{"compound": "NbS₃", "space_group": "P2₁/c", "system": "Hᵢ center", "method": "r2SCAN+rVV10 with HSE06 band edges", "unpaired electrons (charge 0)": 1, "unpaired electrons (charge -1)": 0.00}
{"compound": "MnNiSb2", "space_group": "P-3m1", "method": "DFT-r2SCAN", "bulk modulus [GPa]": 78}
{"compound": "Bi₂KOS₂Cl (111)", "space_group": "P4/nmm", "method": "r2SCAN+rVV10", "surface energy [J/m²]": 0.3}
{"compound": "CoBiSeO₆", "space_group": "P-31c", "method": "r2SCAN+U", "remark": "without LO-TO splitting", "highest zone-center phonon frequency [cm⁻¹]": 723}
{"compound": "hilgardite-type Pb₂B₅O₉Br", "method": "DFT-r2SCAN", "elastic constant (C11) [GPa]": 136, "elastic constant (C12) [GPa]": 24.9, "elastic constant (C13) [GPa]": 41.2, "elastic constant (C22) [GPa]": 119, "elastic constant (C23) [GPa]": 54.2, "elastic constant (C33) [GPa]": 188}
{"compound": "IrTaO4", "space_group": "I41md", "system": "holes", "method": "r2SCAN + SOC", "remark": "The undoped crystal's own electrons and holes change the coefficient by 10 μV/K or more up to 10¹⁸ per cm³ at 900 K, and the second set's often at heavier doping and lower temperature too. Those values hang on the gap, and on giving electrons and holes the same relaxation time. r2SCAN usually makes a gap too narrow. HSE06 gives these bands a gap of 2.34 eV", "Seebeck coefficient at 600 K (doping 1e+18 per cm³) [μV/K]": 705, "Seebeck coefficient at 600 K (doping 1e+19 per cm³) [μV/K]": 507, "Seebeck coefficient at 600 K (doping 1e+20 per cm³) [μV/K]": 312, "Seebeck coefficient at 600 K (doping 1e+21 per cm³) [μV/K]": 136}
{"compound": "NiCo₃Fe", "space_group": "P2₁/m", "method": "MACE-MPA-0 (machine-learned potential)", "volume [Å³ per atom]": 11}
{"compound": "Zn₂NaRbAs₂", "space_group": "P4mm", "method": "PET-OMAD-S (machine-learned potential)", "volume [Å³ per atom]": 24}
{"compound": "FeTl₂Cl₃F", "space_group": "Immm", "method": "r2SCAN+U+rVV10", "hole mass (along b) [m_e]": 0.93, "hole mass (along a) [m_e]": 1.3}
{"compound": "trirutile MgBi₂O₆ (201)", "system": "top layer O, then Bi, O, O and Mg", "method": "DFT-r2SCAN", "tensile surface stress averaged over directions [N/m]": -0.7}
{"compound": "Ga₃Al₃Ag₈", "space_group": "Pm", "system": "Pm order with 58% unlike pairs", "method": "DFT-HSE06", "remark": "doubtful: it includes the strain energy of another functional's geometry", "formation energy [eV per atom]": 0.0}
{"compound": "C₁₇H₁₇FO₂", "space_group": "P-1", "method": "DFT-HSE06", "calculated band gap [eV]": 3.6}
{"compound": "TlHgCuTe₃", "space_group": "Cm", "method": "DFT-PBEsol", "volume [Å³ per atom]": 32}
{"compound": "Ba₂HfS₄(001)/YTaO₄(11-1) interface", "method": "r2SCAN+rVV10 with HSE06 band edges", "valence offset (film less substrate) [eV]": 2.57, "conduction offset (film less substrate) [eV]": -1.44}
{"compound": "C₁₈H₁₄F₄N₂O₂", "space_group": "P-1", "method": "r2SCAN+rVV10", "energy above hull [meV/atom]": 322, "cohesive energy [eV/atom]": 5.07, "density [g/cm³]": 1.66}
{"compound": "Mg₃Rb₄H₁₀", "space_group": "Cmce", "method": "r2SCAN shifted to the HSE06 gap", "onset of direct absorption at 1 per μm [eV]": 4.84, "calculated onset above band gap [eV]": 0.38, "onset of direct absorption at 10 per μm [eV]": 5.31, "direct absorption at 589 nm [per μm]": 0.00, "efficiency of an ideal solar cell 0.5 μm thick by direct absorption [%]": 0.0}
{"compound": "Al₆P₅Sb", "space_group": "C2", "method": "DFT-r2SCAN", "remark": "doubtful", "hole mass (harmonic mean over directions) [m_e]": 0.345}
{"compound": "K₃TlS₂O₈", "space_group": "P-3m1", "method": "DFT-r2SCAN", "mean electron effective mass [electron masses]": 1.50}
{"compound": "NbSr₃NaO₆", "space_group": "R-3c", "method": "DFT-r2SCAN", "formation energy [eV per atom]": -3.0}
{"compound": "Sc₄PS₄", "space_group": "I4/m", "method": "DFT-r2SCAN", "absorption of a small sphere in water (400 to 700 nm) [μm²/μm³]": 12, "absorption of a small sphere in water (700 to 1350 nm) [μm²/μm³]": 9.2}
{"compound": "scheelite-type ReKO₄", "experimental value": "bulk modulus = 18 GPa", "method": "r2SCAN+rVV10", "bulk modulus [GPa]": 30}
{"compound": "Cd₂Eu₅Sb₅O", "space_group": "Cmcm", "method": "r2SCAN+rVV10", "net spin moment (with spin-orbit coupling) [μB per formula unit]": 33.70}
{"compound": "Ba2Pd6AuB", "space_group": "R-3m", "method": "DFT-r2SCAN", "states at Fermi level with spin-orbit coupling [per eV per atom]": 0.21}
{"compound": "Ti₄SrBa₅O₁₄", "space_group": "Amm2", "system": "-0.5% uniaxial strain along [001]", "method": "DFT-r2SCAN", "longest distance from Sr to its first shell of neighbours [Å]": 2.833, "mean transverse strain [%]": 0.125}
{"compound": "EuCuOSe", "space_group": "P4/nmm", "method": "DFT-r2SCAN", "plasma frequency [eV]": 1.39, "rms Fermi velocity [×10⁵ m/s]": 1.18, "resistivity times mean free path [×10⁻¹⁶ Ω m²]": 38.1, "lowest plasma frequency [eV]": 0.81, "highest plasma frequency [eV]": 1.60, "resistivity times mean free path along best axis [×10⁻¹⁶ Ω m²]": 30.4}
{"compound": "Ga₆Zn₂Mg", "space_group": "C2/c", "method": "DFT-r2SCAN", "volume [Å³ per atom]": 18}
{"compound": "V₂Nb₂Ta₂AsP₅", "space_group": "Cm", "method": "vdW-DF3-opt2", "remark": "doubtful: it includes the strain energy of another functional's geometry", "formation energy [eV per atom]": -0.9}
{"compound": "Zr₆O₁₁", "space_group": "Pmm2", "method": "DFT-r2SCAN", "powder d [pm/V]": 20.8, "largest d with pump and harmonic polarised alike [pm/V]": 29.3, "Miller ratio [pm/V]": 0.117}
{"compound": "Pt₂Pb₂SSe₃", "space_group": "P4mm", "method": "DFT-PBEsol", "density of states within about 0.2 eV of the Fermi level [states/eV per atom]": 0.395}
{"compound": "V₄BaF₁₂", "space_group": "I4/mmm", "method": "r2SCAN+U", "electrons per atom (filled shells, Ba 5p)": 5.9, "band centre from the Fermi level (filled shells, Ba 5p) [eV]": -12.83, "electrons per atom (filled shells, V 3d)": 3.1, "band centre from the Fermi level (filled shells, V 3d) [eV]": -2.20, "electrons per atom (filled shells, F 2p)": 5.6, "band centre from the Fermi level (filled shells, F 2p) [eV]": -6.13}
{"compound": "MnGeS₃", "space_group": "P2₁/c", "method": "r2SCAN+rVV10", "rms displacement at 298 K (Mn, a) [Å]": 0.138, "rms displacement at 298 K (Mn, b) [Å]": 0.148, "rms displacement at 298 K (Mn, c) [Å]": 0.106, "rms displacement at 298 K (Ge, a) [Å]": 0.122, "rms displacement at 298 K (Ge, b) [Å]": 0.133, "rms displacement at 298 K (Ge, c) [Å]": 0.093}
{"compound": "InScLiCa", "space_group": "F-43m", "system": "on the lattice of CaMgScIn", "method": "DFT-PBEsol", "density of states within about 0.2 eV of the Fermi level [states/eV per atom]": 0.733, "mean Fermi velocity [10⁵ m/s]": 3.014}